Compound & Space group & Method & Remark & Result \\
\hline
tetragonal Mo-Fe-Ir compound MoFeIr$_{2}$ & P4/mmm, no. 123 & HSE06 hybrid DFT & - & unit-cell volume 53.19 Å³; number of formula units Z 1 \\
tetragonal Mn-Au-Zn compound Mn$_{2}$AuZn & P4/mmm, no. 123 & SevenNet-l3i5 (machine-learned potential) & doubtful: it relaxed to a cell whose proportions differ from the given one's by over 8% & unit-cell volume (4 atoms) 62.95 Å³ \\
rhombohedral cesium rubidium gold phosphide Cs$_{2}$RbAu$_{3}$P$_{2}$ & R-3m, no. 166 & r2SCAN+rVV10 & - & unit-cell volume (hexagonal axes) 739.0 Å³; number of formula units Z 3; volume per atom 30.79 Å³ \\
SnGe & P63mc & GFN1-xTB (tight binding) & - & unit-cell volume 113.1 Å³; number of formula units Z 2; volume per atom 28.27 Å³ \\
CuGaSi & F-43m & r2SCAN meta-GGA & - & unit-cell volume 189.0 Å³; number of atoms in the cell 12 \\
MgCuGe & P4/nmm & r2SCAN meta-GGA & - & unit-cell volume (6 atoms) 97.86 Å³; volume per atom 16.31 Å³ \\
Cu7Sb2Te2 & P4mm & r2SCAN meta-GGA & - & unit-cell volume 194.6 Å³; number of atoms in the cell 11 \\
AgCu2GaS4 & Pmn21 & r2SCAN meta-GGA & - & unit-cell volume (16 atoms) 308.0 Å³ \\
ZnAlP2N5 & Cm & r2SCAN meta-GGA & - & unit-cell volume (Z = 2) 193.9 Å³ \\
orthorhombic Y$_{4}$SiSb$_{2}$Br & Pmmm, no. 47 & r2SCAN meta-GGA & - & unit-cell volume 226.5 Å³; number of formula units Z 1; volume per atom 28.31 Å³ \\
tetragonal niobium cobalt phosphide Nb$_{4}$CoP & P4/mcc, no. 124 & DFT (PBE) & - & unit-cell volume 188.8 Å³; number of atoms in the cell 12; volume per atom 15.73 Å³ \\
orthorhombic Sn$_{2}$Ge$_{7}$Si & Imm2, no. 44 & DFT (PBEsol) & - & unit-cell volume 494.2 Å³; number of formula units Z 2; volume per atom 24.71 Å³ \\
monoclinic bismuth chromium fluoride Bi$_{11}$CrF$_{36}$ & C2, no. 5 & DFT (PBEsol) & - & unit-cell volume (96 atoms) 1240 Å³ \\
monoclinic SrZnAs$_{2}$O$_{7}$ & P2$_{1}$/c, no. 14 & r2SCAN meta-GGA & - & unit-cell volume 605.0 Å³; number of atoms in the cell 44 \\
tetragonal titanium tin oxide TiSnO$_{4}$ & I-4m2, no. 119 & DFT (PBEsol) & - & unit-cell volume 151.9 Å³; number of atoms in the cell 12 \\
monoclinic zirconium tin oxide ZrSnO$_{4}$ & C2/c, no. 15 & PET-OMAD-S (machine-learned potential) & - & unit-cell volume (24 atoms) 273.4 Å³ \\
GdVSb17As5S36 & P1 & r2SCAN+rVV10 & - & unit-cell volume (60 atoms) 1435 Å³ \\
tetragonal europium(III) vanadate & I4$_{1}$/amd, no. 141 & DFT (PBEsol) & - & unit-cell volume 330.7 Å³; number of formula units Z 4 \\
trigonal Pd$_{6}$BC & P312, no. 149 & r2SCAN meta-GGA & - & unit-cell volume (8 atoms) 105.9 Å³ \\
cubic Na-Ca-Cd-Bi compound NaCaCdBi & F-43m, no. 216 & r2SCAN meta-GGA & - & unit-cell volume 452.5 Å³; number of formula units Z 4 \\
L12 Pd3Sn & Pm-3m & vdW-DF3-opt1 & - & unit-cell volume 63.43 Å³; number of atoms in the cell 4 \\
NaCl-type caesium fluoride & - & PBE+D3(BJ) & - & unit-cell volume (Z = 4) 221.2 Å³; volume per atom 27.65 Å³ \\
monoclinic yttrium scandium aluminum nitride Y$_{2}$ScAlN$_{4}$ & P2/m, no. 10 & PET-OMat-S+D3(BJ) (machine-learned potential) & - & unit-cell volume 96.94 Å³; number of formula units Z 1 \\
tetragonal W-Mo-Ni compound W$_{5}$MoNi$_{2}$ & P-4m2, no. 115 & r2SCAN meta-GGA & - & unit-cell volume 116.4 Å³; number of formula units Z 1 \\
tetragonal Cs-K-Ga-Pb compound CsKGa$_{2}$Pb$_{2}$ & P4mm, no. 99 & PET-MAD-S 1.6 (machine-learned potential) & doubtful: it relaxed to a cell whose proportions differ from the given one's by over 8% & unit-cell volume (6 atoms) 209.7 Å³ \\
FeCo8Ni & P3m1 & DFT (PBEsol) & - & unit-cell volume 104.1 Å³; number of formula units Z 1 \\
cubic zirconium(IV) molybdate & P2$_{1}$3, no. 198 & r2SCAN+U & - & unit-cell volume 777.9 Å³; number of formula units Z 4; volume per atom 17.68 Å³ \\
trigonal Nb-Ni-Pt-Al compound NbNi$_{2}$Pt$_{3}$Al$_{2}$ & P3m1, no. 156 & r2SCAN meta-GGA & - & unit-cell volume (8 atoms) 115.2 Å³ \\
monoclinic zirconium nitride fluoride & P2$_{1}$/c, no. 14 & r2SCAN+rVV10 & - & unit-cell volume (Z = 4) 150.7 Å³ \\
tetragonal Sr$_{2}$SiO$_{3}$Cl$_{2}$ & I4/m, no. 87 & r2SCAN meta-GGA & - & unit-cell volume (64 atoms) 1197 Å³ \\
cubic potassium sodium silver fluoride K$_{2}$NaAgF$_{6}$ & Fm-3m, no. 225 & HSE06 hybrid DFT & - & unit-cell volume (40 atoms) 631.1 Å³; volume per atom 15.78 Å³ \\
Mn2GaGe & I4mm & PET-OMat-S (machine-learned potential) & - & unit-cell volume 109.3 Å³; number of formula units Z 2 \\